monoclinic O₁₂Sm₅V₂ (space group C2/m, no. 12); r2SCAN+U; energy offset ΔE to the next same-spin valence band 0.91 eV
tetragonal NbPdZn₂ (space group P4/mmm, no. 123); r2SCAN; calculated VBM–CBM gap 0.0 eV
Sr2Co(SeO3)3 (space group P-1); r2SCAN+U and HSE06; optical permittivity ε_opt 3.13; lattice contribution to the static dielectric constant 5.46; optical refractive index 1.77; birefringence Δn 0.032; reflectance in the transparent region below the gap 0.077; electronic polarizability 22.5 Å³ per formula unit
Fm-3m PbSe (110) on a P3₂21 SiO₂ (01-11) substrate; r2SCAN+rVV10 with HSE06 band edges; valence band offset (PbSe relative to SiO₂) 3.65 eV
CaNiIn (space group Pnma); r2SCAN; 450 nm reflectance 55 %; 550 nm reflectance 58 %; 633 nm reflectance 56 %; 650 nm reflectance 57 %
SrLa3O4Se3 (space group Amm2); r2SCAN; spectral extent of optical hyperbolicity 1.24 eV; mean imaginary dielectric constant ε₂ due to interband transitions at wavelengths of 800 to 2500 nm 4.7
rhombohedral O₆PbSr₄ (space group R-3c, no. 167); r2SCAN; average atomic basin volume of strontium from Bader analysis 17.1 Å³; average atomic basin volume of lead from Bader analysis 13.2 Å³; average atomic basin volume of oxygen from Bader analysis 15.8 Å³
trigonal Ba₆ORh (space group P-31m, no. 162); r2SCAN+rVV10; bulk modulus 12 GPa
Fe8Co2GaSn (space group I4/mmm); r2SCAN (remark: without LO-TO splitting); highest Γ-point phonon frequency 292 1/cm
tetragonal CuNiZn₆ (space group I4/mmm, no. 139); r2SCAN; average atomic basin volume of nickel from Bader analysis 12.7 Å³; average atomic basin volume of copper from Bader analysis 12.4 Å³; average atomic basin volume of zinc from Bader analysis 13.1 Å³
orthorhombic MoS₈TiV₂ (space group Pmm2, no. 25); r2SCAN+D3(BJ)+SOC; average DOS within approximately ±0.4 eV of the Fermi level 0.374 states/eV per atom; largest on-site spin moment 0.922 μ_B; magnitude of the largest atomic orbital magnetic moment 0.007 μ_B
CdAl4O7 (space group C2/c); r2SCAN; bulk modulus 140 GPa
Cd2HgZnS4 (space group Pm), +3% biaxial strain in the (001) plane, other dimensions held; LDA; directionally averaged hole effective mass (harmonic mean) 0.273 m_0; ΔE vs. the undeformed cell 18.68 meV atom⁻¹; mean in-plane normal stress in the tension-positive convention 4.064 GPa
beta-Ga2O3 (space group C2/m), S on O's site next to Sn on Ga's site; PBE0 (remark: S_O–Sn_Ga(+5) may not be converged; S_O(+4) may not be converged; the host may rearrange around S_O(+4)); E_bind ((S_O–Sn_Ga)⁵⁺ formed from S_O⁴⁺ + Sn_Ga⁺, isolated defects minus complex) -1.81 eV
tetragonal As₃GeIr₄La₂ (space group P-4m2, no. 115); r2SCAN; N(E_F) 0.52 per eV per atom
Fe2P-type dinickel phosphide, Mn in dilute solid solution; r2SCAN (remark: it replaces Ni); enthalpy of dissolution per solute atom at saturation 0.00 eV; solute relaxation volume 1.8 Å³ per solute atom; solute magnetic moment 2.8 μ_B
CaScBO4 (space group P21/m); r2SCAN; m*_DOS (electrons) 2.1 m_0; effective density of states in the conduction band at 300 K 7.5e+19 per cm³; energy difference between the first and second conduction bands 1.01 eV; valence-band hole effective mass 1.8 m_0; m_h* (DOS) 3.3 m_0; N_V (300 K) 1.5e+20 per cm³
I4/mmm MoSi2(001) on I4/mcm Ba3SiO5(001); r2SCAN+rVV10 with HSE06 band edges (remark: this method failed a lab check: a barrier's change between two metals on one substrate); n-type Schottky barrier 2.77 eV; p-type Schottky barrier 2.17 eV
K2MgRh2O6 (space group R-3); r2SCAN; N(E_F) 0.41 per eV per atom
Li6OsO6 (space group R-3); r2SCAN; average spin moment m_s per Os site including the moments it induces 1.96 μ_B
B6P2AsSb3 (space group P3m1), -0.8% biaxial strain in the (10-10) plane; r2SCAN; atomic volume 15 Å3/atom
(001)-oriented orthorhombic ordered TiGe₀.₅Si₁.₅ surface (space group Pmmn, no. 59), Si-terminated, with Ti beneath and, on the other side, Ge-terminated, with Ti beneath; r2SCAN; γ_avg 1.44 J m⁻²; mean tensile surface stress averaged over in-plane directions 2.0 N/m
hexagonal Cu₂Ni₃Y (space group P6/mmm, no. 191), +1.5% (0001) biaxial strain, out-of-plane dimension fixed; HSE12s+SOC; average DOS within approximately ±0.2 eV of the Fermi level 0.419 states/eV per atom; ΔE vs. the undeformed cell 5.564 meV atom⁻¹; mean in-plane normal stress in the tension-positive convention 4.104 GPa
CaMgZn (space group Pnma); r2SCAN; imaginary part of the interband dielectric function at 3 eV 4.6; imaginary part of the interband dielectric function at 5 eV 3.5
Zr3Mo4 (space group I4/mmm); r2SCAN; small-sphere absorption in water over the 400–700 nm range 10 μm²/μm³; small-sphere absorption in water over the 700–1350 nm range 4.0 μm²/μm³
monoclinic InS₄Zr₂ (space group P2/m, no. 10); r2SCAN+rVV10; shear modulus 20.3 GPa; Young's modulus of elasticity 51.7 GPa; Poisson coefficient 0.27; density ρ 4.01 g/cm^3; bulk modulus −V(∂P/∂V) 35.2 GPa; universal anisotropy index A^U 4.3
orthorhombic Ca₂N₄SrW (space group Pmn2₁, no. 31); r2SCAN; electron effective mass along [010] 0.89 m_0; effective mass of electrons along the crystallographic c axis 0.95 m_0; electron m* (∥ a) 0.97 m_0
orthorhombic Al₄HfNi (space group Cmcm, no. 63); r2SCAN; ΔH_f -0.4 eV atom⁻¹
Y₀.₅Bi₀.₅GaO₃/KNb₀.₇₅Sb₀.₂₅O₃ heterojunction on a (001) PbTiO₃ substrate; a dielectric-dependent hybrid+SOC (remark: this method failed a lab check: barrier for electrons); conduction band offset (KNb₀.₇₅Sb₀.₂₅O₃ relative to Y₀.₅Bi₀.₅GaO₃) -1.973 eV
Ti2Nb2GaC3 (space group P63/mmc); r2SCAN; number of 3d electrons per titanium atom in filled states 2.8; mean energy of the filled titanium 3d states measured from the Fermi level -2.43 eV; number of 4d electrons per niobium atom in filled states 3.9; number of 4s electrons per gallium atom in filled states 1.2; mean energy of the filled gallium 4s states measured from the Fermi level -5.90 eV; number of 4p electrons per gallium atom in filled states 2.3
tetragonal Ag₈CaZn₄ (space group I4/mmm, no. 139); r2SCAN; small-sphere absorption in water over the 400–700 nm range 19 μm²/μm³; small-sphere absorption in water over the 700–1350 nm range 2.4 μm²/μm³
triclinic AsCuO₄Pb (space group P-1, no. 2); r2SCAN; mean atoms-in-molecules (AIM) charge on Pb 1.47 e; mean atoms-in-molecules (AIM) charge on Cu 0.63 e; mean atoms-in-molecules (AIM) charge on As 2.80 e; mean atoms-in-molecules (AIM) charge on O -1.22 e